We ran r2SCAN+rVV10 on chalcopyrite LiGaTe2 and found that its vibrational entropy (50 K) is 27.6 J/(mol K), its vibrational entropy (100 K) is 62.0 J/(mol K), its vibrational entropy (200 K) is 114.0 J/(mol K), its vibrational entropy (298 K) is 149.6 J/(mol K), its vibrational entropy (600 K) is 216.8 J/(mol K) and its vibrational entropy (1000 K) is 267.2 J/(mol K).

When Cu2CdSiSe2S2 in C2 is calculated with DFT (r2SCAN), the vibrational entropy (50 K) is 38.4 J/(mol K), the vibrational entropy (100 K) is 100.0 J/(mol K), the vibrational entropy (200 K) is 198.4 J/(mol K), the vibrational entropy (298 K) is 268.0 J/(mol K), the vibrational entropy (600 K) is 400.0 J/(mol K) and the vibrational entropy (1000 K) is 500.8 J/(mol K).

When Sr4SbAsO in I4mm is calculated with r2SCAN+rVV10, the vibrational entropy (50 K) is 40.6 J/(mol K), the vibrational entropy (100 K) is 111.3 J/(mol K), the vibrational entropy (200 K) is 210.7 J/(mol K), the vibrational entropy (298 K) is 275.8 J/(mol K), the vibrational entropy (600 K) is 394.1 J/(mol K) and the vibrational entropy (1000 K) is 482.3 J/(mol K).

We ran DFT (r2SCAN) on KAl(BH4)4 in Fddd and found that its vibrational entropy (50 K) is 29 J/(mol K), its vibrational entropy (100 K) is 77 J/(mol K), its vibrational entropy (200 K) is 167 J/(mol K), its vibrational entropy (298 K) is 244 J/(mol K), its vibrational entropy (600 K) is 436 J/(mol K) and its vibrational entropy (1000 K) is 629 J/(mol K).

When MgGaRhO4 in P4_122 is calculated with DFT (r2SCAN), the vibrational entropy (50 K) is 3.5 J/(mol K), the vibrational entropy (100 K) is 18.9 J/(mol K), the vibrational entropy (200 K) is 63.0 J/(mol K), the vibrational entropy (298 K) is 107.8 J/(mol K), the vibrational entropy (600 K) is 210.0 J/(mol K) and the vibrational entropy (1000 K) is 294.7 J/(mol K).

When InSiP3 in Pnma is calculated with DFT (r2SCAN), the vibrational entropy (50 K) is 12.5 J/(mol K), the vibrational entropy (100 K) is 38.0 J/(mol K), the vibrational entropy (200 K) is 88.0 J/(mol K), the vibrational entropy (298 K) is 127.5 J/(mol K), the vibrational entropy (600 K) is 207.0 J/(mol K) and the vibrational entropy (1000 K) is 269.0 J/(mol K).

We ran DFT (r2SCAN) on BaAl2Ti2O8 in P-3 and found that its vibrational entropy (50 K) is 25 J/(mol K), its vibrational entropy (100 K) is 75 J/(mol K), its vibrational entropy (200 K) is 174 J/(mol K), its vibrational entropy (298 K) is 256 J/(mol K), its vibrational entropy (600 K) is 441 J/(mol K) and its vibrational entropy (1000 K) is 595 J/(mol K).

We ran DFT (r2SCAN) on In2AlN3 in Cmc2_1 and found that its vibrational entropy (50 K) is 7.8 J/(mol K), its vibrational entropy (100 K) is 28.2 J/(mol K), its vibrational entropy (200 K) is 70.8 J/(mol K), its vibrational entropy (298 K) is 108.6 J/(mol K), its vibrational entropy (600 K) is 195.6 J/(mol K) and its vibrational entropy (1000 K) is 267.6 J/(mol K).

When PbIF in P4/nmm is calculated with r2SCAN+rVV10, the vibrational entropy (50 K) is 29.7 J/(mol K), the vibrational entropy (100 K) is 64.2 J/(mol K), the vibrational entropy (200 K) is 109.2 J/(mol K), the vibrational entropy (298 K) is 137.7 J/(mol K), the vibrational entropy (600 K) is 189.3 J/(mol K) and the vibrational entropy (1000 K) is 227.1 J/(mol K).

We ran DFT (r2SCAN) on HoOCl in P4/nmm and found that its vibrational entropy (50 K) is 8.1 J/(mol K), its vibrational entropy (100 K) is 26.4 J/(mol K), its vibrational entropy (200 K) is 58.5 J/(mol K), its vibrational entropy (298 K) is 82.8 J/(mol K), its vibrational entropy (600 K) is 130.5 J/(mol K) and its vibrational entropy (1000 K) is 167.7 J/(mol K).

When Pr2Cu2O5 in Pbam is calculated with DFT (r2SCAN), the vibrational entropy (50 K) is 15.3 J/(mol K), the vibrational entropy (100 K) is 56.7 J/(mol K), the vibrational entropy (200 K) is 143.1 J/(mol K), the vibrational entropy (298 K) is 212.4 J/(mol K), the vibrational entropy (600 K) is 353.7 J/(mol K) and the vibrational entropy (1000 K) is 465.3 J/(mol K).

We ran DFT (r2SCAN) on KBi2CuS4 in Cmc2_1 and found that its vibrational entropy (50 K) is 54.4 J/(mol K), its vibrational entropy (100 K) is 131.2 J/(mol K), its vibrational entropy (200 K) is 244.0 J/(mol K), its vibrational entropy (298 K) is 318.4 J/(mol K), its vibrational entropy (600 K) is 453.6 J/(mol K) and its vibrational entropy (1000 K) is 555.2 J/(mol K).

When AgIn2AsSe2 in I-4m2 is calculated with r2SCAN+rVV10, the vibrational entropy (50 K) is 52.2 J/(mol K), the vibrational entropy (100 K) is 112.2 J/(mol K), the vibrational entropy (200 K) is 199.2 J/(mol K), the vibrational entropy (298 K) is 255.0 J/(mol K), the vibrational entropy (600 K) is 357.6 J/(mol K) and the vibrational entropy (1000 K) is 433.2 J/(mol K).

We ran DFT (r2SCAN) on LaYV2O8 in I-4m2 and found that its vibrational entropy (50 K) is 16 J/(mol K), its vibrational entropy (100 K) is 64 J/(mol K), its vibrational entropy (200 K) is 163 J/(mol K), its vibrational entropy (298 K) is 245 J/(mol K), its vibrational entropy (600 K) is 421 J/(mol K) and its vibrational entropy (1000 K) is 565 J/(mol K).

We ran DFT (r2SCAN) on Al2S3 in R-3c and found that its vibrational entropy (50 K) is 3.0 J/(mol K), its vibrational entropy (100 K) is 20.0 J/(mol K), its vibrational entropy (200 K) is 66.5 J/(mol K), its vibrational entropy (298 K) is 106.0 J/(mol K), its vibrational entropy (600 K) is 186.0 J/(mol K) and its vibrational entropy (1000 K) is 248.0 J/(mol K). As measured, Al2S3 (P61) has a standard entropy of 27.9 cal/(mol K) (298 K).

When Ruddlesden–Popper Sr4Ru3O10 in Cmce is calculated with DFT (r2SCAN), the vibrational entropy (50 K) is 27 J/(mol K), the vibrational entropy (100 K) is 105 J/(mol K), the vibrational entropy (200 K) is 264 J/(mol K), the vibrational entropy (298 K) is 393 J/(mol K), the vibrational entropy (600 K) is 658 J/(mol K) and the vibrational entropy (1000 K) is 867 J/(mol K).

When CdI2-type PtO2 is calculated with r2SCAN+rVV10, the vibrational entropy (50 K) is 3.9 J/(mol K), the vibrational entropy (100 K) is 12.0 J/(mol K), the vibrational entropy (200 K) is 29.7 J/(mol K), the vibrational entropy (298 K) is 47.4 J/(mol K), the vibrational entropy (600 K) is 90.0 J/(mol K) and the vibrational entropy (1000 K) is 125.7 J/(mol K).

When Th3P4-type Zr3N4 is calculated with DFT (r2SCAN), the vibrational entropy (50 K) is 5.6 J/(mol K), the vibrational entropy (100 K) is 25.2 J/(mol K), the vibrational entropy (200 K) is 75.6 J/(mol K), the vibrational entropy (298 K) is 122.5 J/(mol K), the vibrational entropy (600 K) is 226.8 J/(mol K) and the vibrational entropy (1000 K) is 311.5 J/(mol K).

We ran DFT (r2SCAN) on sodium electro-sodalite (Na4Al3Si3O12) and found that its vibrational entropy (50 K) is 26 J/(mol K), its vibrational entropy (100 K) is 101 J/(mol K), its vibrational entropy (200 K) is 257 J/(mol K), its vibrational entropy (298 K) is 389 J/(mol K), its vibrational entropy (600 K) is 691 J/(mol K) and its vibrational entropy (1000 K) is 950 J/(mol K).

We ran r2SCAN+rVV10 on vacancy-ordered double perovskite Cs2TeBr6 and found that its vibrational entropy (50 K) is 115.2 J/(mol K), its vibrational entropy (100 K) is 234.0 J/(mol K), its vibrational entropy (200 K) is 377.1 J/(mol K), its vibrational entropy (298 K) is 463.5 J/(mol K), its vibrational entropy (600 K) is 619.2 J/(mol K) and its vibrational entropy (1000 K) is 733.5 J/(mol K).

When K4UO2(PO4)2 in P4_2/nmc is calculated with DFT (r2SCAN), the vibrational entropy (50 K) is 51 J/(mol K), the vibrational entropy (100 K) is 151 J/(mol K), the vibrational entropy (200 K) is 311 J/(mol K), the vibrational entropy (298 K) is 428 J/(mol K), the vibrational entropy (600 K) is 673 J/(mol K) and the vibrational entropy (1000 K) is 877 J/(mol K).

We ran r2SCAN+rVV10 on Cu3TaTe2Se2 in Cmm2 and found that its vibrational entropy (50 K) is 43.2 J/(mol K), its vibrational entropy (100 K) is 116.8 J/(mol K), its vibrational entropy (200 K) is 229.6 J/(mol K), its vibrational entropy (298 K) is 304.0 J/(mol K), its vibrational entropy (600 K) is 440.0 J/(mol K) and its vibrational entropy (1000 K) is 541.6 J/(mol K).

When Na4HgP2 in R-3m is calculated with r2SCAN+rVV10, the vibrational entropy (50 K) is 35.0 J/(mol K), the vibrational entropy (100 K) is 95.9 J/(mol K), the vibrational entropy (200 K) is 191.1 J/(mol K), the vibrational entropy (298 K) is 254.8 J/(mol K), the vibrational entropy (600 K) is 373.1 J/(mol K) and the vibrational entropy (1000 K) is 461.3 J/(mol K).

When Cs2HgPdCl6 in I4/mmm is calculated with r2SCAN+rVV10, the vibrational entropy (50 K) is 99 J/(mol K), the vibrational entropy (100 K) is 210 J/(mol K), the vibrational entropy (200 K) is 355 J/(mol K), the vibrational entropy (298 K) is 448 J/(mol K), the vibrational entropy (600 K) is 618 J/(mol K) and the vibrational entropy (1000 K) is 745 J/(mol K).

We ran r2SCAN+rVV10 on BiSbTe3 in P2_1/m and found that its vibrational entropy (50 K) is 58.5 J/(mol K), its vibrational entropy (100 K) is 125.0 J/(mol K), its vibrational entropy (200 K) is 205.5 J/(mol K), its vibrational entropy (298 K) is 254.0 J/(mol K), its vibrational entropy (600 K) is 340.5 J/(mol K) and its vibrational entropy (1000 K) is 404.5 J/(mol K).

When Be4Te3Se in P-4m2 is calculated with DFT (r2SCAN), the vibrational entropy (50 K) is 20.8 J/(mol K), the vibrational entropy (100 K) is 65.6 J/(mol K), the vibrational entropy (200 K) is 141.6 J/(mol K), the vibrational entropy (298 K) is 202.4 J/(mol K), the vibrational entropy (600 K) is 327.2 J/(mol K) and the vibrational entropy (1000 K) is 425.6 J/(mol K).

When V2O3 in Iba2 is calculated with r2SCAN+U, the vibrational entropy (50 K) is 2.0 J/(mol K), the vibrational entropy (100 K) is 11.5 J/(mol K), the vibrational entropy (200 K) is 43.0 J/(mol K), the vibrational entropy (298 K) is 75.5 J/(mol K), the vibrational entropy (600 K) is 149.5 J/(mol K) and the vibrational entropy (1000 K) is 210.0 J/(mol K). Experiment gives V2O3 (corundum, R-3c) a standard entropy of 23.5 cal/(mol K) (298.15 K).

When RbNa2Au3As2 in R-3m is calculated with r2SCAN+rVV10, the vibrational entropy (50 K) is 74.4 J/(mol K), the vibrational entropy (100 K) is 168.0 J/(mol K), the vibrational entropy (200 K) is 290.4 J/(mol K), the vibrational entropy (298 K) is 366.4 J/(mol K), the vibrational entropy (600 K) is 504.0 J/(mol K) and the vibrational entropy (1000 K) is 605.6 J/(mol K).

We ran r2SCAN+rVV10 on AsS2 in C2 and found that its vibrational entropy (50 K) is 13.2 J/(mol K), its vibrational entropy (100 K) is 33.9 J/(mol K), its vibrational entropy (200 K) is 69.0 J/(mol K), its vibrational entropy (298 K) is 94.5 J/(mol K), its vibrational entropy (600 K) is 143.7 J/(mol K) and its vibrational entropy (1000 K) is 181.2 J/(mol K).

When BaZrO3 in I4/mcm is calculated with DFT (r2SCAN), the vibrational entropy (50 K) is 11.5 J/(mol K), the vibrational entropy (100 K) is 38.5 J/(mol K), the vibrational entropy (200 K) is 89.0 J/(mol K), the vibrational entropy (298 K) is 128.0 J/(mol K), the vibrational entropy (600 K) is 206.5 J/(mol K) and the vibrational entropy (1000 K) is 268.0 J/(mol K). Measurements on BaZrO3 (Pm-3m) find a standard entropy of 29.8 cal/(mol K) (298 K).

We ran DFT (r2SCAN) on Sr3Ta6Si4O26 in P-62m and found that its vibrational entropy (50 K) is 78 J/(mol K), its vibrational entropy (100 K) is 238 J/(mol K), its vibrational entropy (200 K) is 546 J/(mol K), its vibrational entropy (298 K) is 796 J/(mol K), its vibrational entropy (600 K) is 1353 J/(mol K) and its vibrational entropy (1000 K) is 1817 J/(mol K).

We ran DFT (r2SCAN) on Sc3GaO in Pm-3m and found that its vibrational entropy (50 K) is 8.0 J/(mol K), its vibrational entropy (100 K) is 36.0 J/(mol K), its vibrational entropy (200 K) is 91.0 J/(mol K), its vibrational entropy (298 K) is 132.0 J/(mol K), its vibrational entropy (600 K) is 213.0 J/(mol K) and its vibrational entropy (1000 K) is 275.5 J/(mol K).